RbPb2IO6 (R3) | r2SCAN+rVV10 | frequency of the lowest Γ-point optical mode: 58 cm-1 | highest Γ-point phonon frequency including LO–TO splitting: 690 cm-1 | average polar-mode frequency ⟨ω⟩: 79 cm-1
KCu2NbSe4 (Ama2) | r2SCAN+rVV10 | frequency of the lowest Γ-point optical mode: 35 cm-1 | highest Γ-point phonon frequency including LO–TO splitting: 338 cm-1
ZrCu (Pm-3m, No. 221) | r2SCAN | frequency of the lowest Γ-point optical mode: 157 cm-1 | maximum zone-center phonon frequency without the nonanalytic correction: 157 cm-1
Ba2CaBr3Cl3 (P-62m, No. 189) | r2SCAN+rVV10 | frequency of the lowest Γ-point optical mode: 54 cm-1 | highest Γ-point phonon frequency including LO–TO splitting: 236 cm-1 | average polar-mode frequency ⟨ω⟩: 91 cm-1
TlPbSCl (Cmcm, No. 63) | r2SCAN+rVV10 | frequency of the lowest Γ-point optical mode: -39 cm-1 | highest Γ-point phonon frequency including LO–TO splitting: 247 cm-1
Y2CI2 (R-3m, No. 166) | r2SCAN+rVV10 | frequency of the lowest Γ-point optical mode: 60 cm-1 | highest Γ-point phonon frequency including LO–TO splitting: 509 cm-1 | average polar-mode frequency ⟨ω⟩: 121 cm-1
BiBr2F (Immm, No. 71) | r2SCAN+rVV10 | frequency of the lowest Γ-point optical mode: 33 cm-1 | highest Γ-point phonon frequency including LO–TO splitting: 396 cm-1
K2Li2Be3F10 (P21212, No. 18) | r2SCAN+rVV10 | frequency of the lowest Γ-point optical mode: 51 cm-1 | highest Γ-point phonon frequency including LO–TO splitting: 982 cm-1
LiV2S4 (C2/m, No. 12) | r2SCAN | frequency of the lowest Γ-point optical mode: 152 cm-1 | maximum zone-center phonon frequency without the nonanalytic correction: 415 cm-1
potassium trifluoroberyllate (Cmc21, No. 36) | r2SCAN+rVV10 | frequency of the lowest Γ-point optical mode: 50 cm-1 | highest Γ-point phonon frequency including LO–TO splitting: 1030 cm-1
HgCd3Se4 (C2/m) | r2SCAN+rVV10 | frequency of the lowest Γ-point optical mode: 14 cm-1 | highest Γ-point phonon frequency including LO–TO splitting: 264 cm-1
KBe2F5 (P321) | r2SCAN+rVV10 | frequency of the lowest Γ-point optical mode: 37 cm-1 | highest Γ-point phonon frequency including LO–TO splitting: 1058 cm-1
magnesium tetraphosphide (P21/c, No. 14) | r2SCAN+rVV10 | frequency of the lowest Γ-point optical mode: 131 cm-1 | highest Γ-point phonon frequency including LO–TO splitting: 492 cm-1
Cd2SbP2I (C2/c, No. 15) | r2SCAN+rVV10 | frequency of the lowest Γ-point optical mode: 32 cm-1 | highest Γ-point phonon frequency including LO–TO splitting: 458 cm-1 | average polar-mode frequency ⟨ω⟩: 71 cm-1
NaSrB5O9 (P1) | r2SCAN+rVV10 | frequency of the lowest Γ-point optical mode: 72 cm-1 | highest Γ-point phonon frequency including LO–TO splitting: 1501 cm-1
Na2LiAlF6 (Pna21, No. 33) | r2SCAN+rVV10 | frequency of the lowest Γ-point optical mode: 57 cm-1 | highest Γ-point phonon frequency including LO–TO splitting: 717 cm-1
Sr(ClO2)2 (Ccce) | r2SCAN+rVV10 | frequency of the lowest Γ-point optical mode: 94 cm-1 | highest Γ-point phonon frequency including LO–TO splitting: 889 cm-1
InBrF2 (C2/m, No. 12) | r2SCAN+rVV10 | frequency of the lowest Γ-point optical mode: 63 cm-1 | highest Γ-point phonon frequency including LO–TO splitting: 488 cm-1
trisodium hexafluoroaluminate (R-3, No. 148) | r2SCAN+rVV10 | frequency of the lowest Γ-point optical mode: 115 cm-1 | highest Γ-point phonon frequency including LO–TO splitting: 672 cm-1
Na2TeI2Cl4 (C2/m, No. 12) | r2SCAN+rVV10 | frequency of the lowest Γ-point optical mode: 37 cm-1 | highest Γ-point phonon frequency including LO–TO splitting: 277 cm-1
Pb3I2Cl4 (P-3m1, No. 164) | r2SCAN+rVV10 | frequency of the lowest Γ-point optical mode: 24 cm-1 | highest Γ-point phonon frequency including LO–TO splitting: 185 cm-1 | minimum principal static dielectric constant εs,min: 9.35
SrB2C2 (I4/mcm, No. 140) | r2SCAN+rVV10 | frequency of the lowest Γ-point optical mode: 147 cm-1 | highest Γ-point phonon frequency including LO–TO splitting: 1253 cm-1
FeOCl-type zirconium nitride iodide | r2SCAN+rVV10 | frequency of the lowest Γ-point optical mode: 40 cm-1 | highest Γ-point phonon frequency including LO–TO splitting: 669 cm-1 | average polar-mode frequency ⟨ω⟩: 155 cm-1
zinc chloroborate (R3c, No. 161) | r2SCAN+rVV10 | frequency of the lowest Γ-point optical mode: 89 cm-1 | highest Γ-point phonon frequency including LO–TO splitting: 1418 cm-1